First-principles data

With HSE06+SOC, we obtain for holes in MgBe2As2 (P-3m1) a maximum power factor divided by relaxation time at room temperature with a Seebeck coefficient magnitude of at least 100 μV/K of 2.9 ×10¹⁰ W/(m K² s), a maximum power factor divided by relaxation time at 600 K with a Seebeck coefficient magnitude of at least 100 μV/K of 16 ×10¹⁰ W/(m K² s) and a maximum power factor divided by relaxation time at 900 K with a Seebeck coefficient magnitude of at least 100 μV/K of 35 ×10¹⁰ W/(m K² s). With HSE06+SOC, we obtain for electrons in AgHg2AlSe4 (I-42m) a maximum PF/τ at room temperature of 1.2 ×10¹⁰ W/(m K² s), a maximum PF/τ at 600 K of 3.2 ×10¹⁰ W/(m K² s) and a maximum PF/τ at 900 K of 5.9 ×10¹⁰ W/(m K² s).